Simulation summary

| Formula | Symmetry | Theory | Remark | Total magnetic moment [μB per formula unit] |
|---|---|---|---|---|
| AlYSiSe | P3m1 | HSE06 hybrid DFT | - | 0.00 |
| VZrS₄ | P3̄m1 | DFT-LDA | another spin order may be lower | 0.94 |
| γ-FeO₂H | Cmc2₁ | r2SCAN+rVV10 | - | 0.00 |
| Mg4Pd7As6 | Im-3m | r2SCAN meta-GGA | - | 0.00 |
| Ag₆Ba₅C₃₂ | P3̄1m | r2SCAN+rVV10 | - | 0.00 |
| ZnCu₂SiTe₂S₂ | C2 | r2SCANh | - | 0.00 |
| TcMo₃ | Fm3̄m | r2SCAN meta-GGA | - | 0.00 |
| Ti₃N₂ | Cmcm | r2SCAN meta-GGA | - | 0.00 |
| Pt₂Ni₃Fe₄ | Imm2 | r2SCAN meta-GGA | another spin order may be lower | 15.34 |
| UBa₃O₆ | Fm3̄m | r2SCAN meta-GGA | - | 0.00 |
| Zr₃Si₃TeSe₂ | P4/nmm | r2SCAN+rVV10 | - | 0.00 |
| GdPt2 | Fd-3m | rVV10 | in its own antiferromagnetic order | 0.00 |
| ScCu₃O₆ | Cmmm | r2SCAN meta-GGA | - | 0.00 |
| Zr₂Hf₄Sc₈ZnN₁₅ | C2/m | r2SCAN meta-GGA | - | 0.00 |
| HgHf | P4/mmm | r2SCAN meta-GGA | - | 0.00 |
| HfK₂Te₂Cl | P6₃/mmc | r2SCAN+rVV10 | the magnetic order is undecided | 0.89 |